{"formula": "TaNi4Pt", "sg": "F-43m", "xc": "DFT-r2SCAN", "electric field gradient V_zz at Ta [×10²¹ V/m²]": 0.00, "electric field gradient V_zz at Ni [×10²¹ V/m²]": -0.45, "asymmetry parameter of the electric field gradient at Ni": 0.00, "Ni NQCC (absolute value) [MHz]": 1.77, "maximum nickel nuclear quadrupole resonance (NQR) frequency [MHz]": 0.883, "electric field gradient V_zz at Pt [×10²¹ V/m²]": 0.00}